DFT results

r2SCAN meta-GGA gives CuSn₅ [#65] a conventional cell volume of 291.6 Å³ and a number of formula units Z of 2.